Calculated properties

When alpha-cristobalite SiO<sub>2</sub> (P4<sub>1</sub>2<sub>1</sub>2) (+0.5% biaxial strain in the (001) plane) is calculated with G0W0+BSE, the binding energy of the lowest zero-momentum exciton is 1.307 eV and the refractive index at λ = 589 nm from the Bethe–Salpeter equation is 1.470. When unstrained SiO2 (α-cristobalite, P41212) is measured, the refractive index is 1.48 (at 589 nm, single value listed). When unstrained SiO2 (α-quartz, P3121) is measured, the exciton binding energy is 0.6 eV (single crystal, approximate, absorption edge minus first exciton peak). When VAs<sub>2</sub> (C2/m) is calculated with r2SCAN meta-GGA, the density is 6.95 g cm⁻³, the E<sub>hull</sub> (compound itself excluded from the hull) is 7 meV/atom, the cohesion energy is 3.90 eV per atom and the D(E<sub>F</sub>) is 0.13 per eV per atom. When mobile holes (h⁺) in CuGa<sub>2</sub>AsS<sub>2</sub> (I-4m2) is calculated with r²SCAN + spin-orbit coupling (remark: The undoped crystal's own electrons and holes change the coefficient by 10 μV/K or more up to 10¹⁹ per cm³ at 600 K and up to 10¹⁹ at 900 K, and the second set's often at heavier doping and lower temperature too. Those values, of which some even have their sign reversed, hang on the gap, and on giving electrons and holes the same relaxation time. r2SCAN usually makes a gap too narrow. HSE06 gives these bands a gap of 1.14 eV), the thermopower at 300 K for a doping level of 1e+18 cm⁻³ is 547 μV K⁻¹, the thermopower at 300 K for a doping level of 1e+19 cm⁻³ is 351 μV K⁻¹, the thermopower at 300 K for a doping level of 1e+20 cm⁻³ is 174 μV K⁻¹ and the thermopower at 300 K for a doping level of 1e+21 cm⁻³ is 64 μV K⁻¹. When MgPd<sub>6</sub>Pb (P4/mmm) is calculated with r2SCAN meta-GGA, the magnetization M is 0.00 μB per atom. When La<sub>3</sub>SnSb<sub>2</sub> (Immm) is calculated with r²SCAN+rVV10, the mean interband ε″ (800–2500 nm) is 13. When the 119Sn Mössbauer spectrum of Ag8Al2Sn (C2/m) is calculated with r2SCAN meta-GGA, the δ<sub>IS</sub> (Sn, rel. to CaSnO<sub>3</sub> or SnO<sub>2</sub>) is 2.05 mm/s. When CuRhF<sub>6</sub> (R-3) is calculated with r2SCAN meta-GGA, the effective hole mass parallel to the ab plane is 2.4 m0 and the hole eff. mass (c direction) is 1.6 m0. We ran r2SCAN meta-GGA on LaHfSbO6 (P312) and found that its formation energy from the elements is -2.95 eV per atom.